Simulation summary

Within r²SCAN, Hf6PdIn2 (P-62m) is found to have an absorption cross section per unit volume of a small sphere in water from 400 to 700 nm of 16 μm²/μm³ and an absorption cross section per unit volume of a small sphere in water from 700 to 1350 nm of 5.8 μm²/μm³.
Sc2ZrSnB (P4/mmm) was studied in r²SCAN, where its absorption cross section per unit volume of a small sphere in water from 400 to 700 nm equals 11 μm²/μm³ and its absorption cross section per unit volume of a small sphere in water from 700 to 1350 nm equals 2.9 μm²/μm³.
Ca$_3$Sn$_4$ (Immm, orthorhombic) was studied in r²SCAN, where its absorption cross section per unit volume of a small sphere in water from 400 to 700 nm equals 10 μm²/μm³ and its absorption cross section per unit volume of a small sphere in water from 700 to 1350 nm equals 9.5 μm²/μm³.
SrAu$_5$Ga (I$\bar{4}$m2, tetragonal) was studied in r²SCAN, where its absorption cross section per unit volume of a small sphere in water from 400 to 700 nm equals 23 μm²/μm³ and its absorption cross section per unit volume of a small sphere in water from 700 to 1350 nm equals 4.4 μm²/μm³.
La$_2$Ni$_3$Ir (R$\bar{3}$m, rhombohedral) was studied in r²SCAN, where its absorption cross section per unit volume of a small sphere in water from 400 to 700 nm equals 12 μm²/μm³ and its absorption cross section per unit volume of a small sphere in water from 700 to 1350 nm equals 3.6 μm²/μm³.
Rh$_2$AgSn$_4$ (R$\bar{3}$m, rhombohedral) was studied in r²SCAN, where its absorption cross section per unit volume of a small sphere in water from 400 to 700 nm equals 17 μm²/μm³ and its absorption cross section per unit volume of a small sphere in water from 700 to 1350 nm equals 5.5 μm²/μm³.
Within r²SCAN, Y$_4$GaSn$_3$ (Pmm2, orthorhombic) is found to have an absorption cross section per unit volume of a small sphere in water from 400 to 700 nm of 14 μm²/μm³ and an absorption cross section per unit volume of a small sphere in water from 700 to 1350 nm of 7.8 μm²/μm³.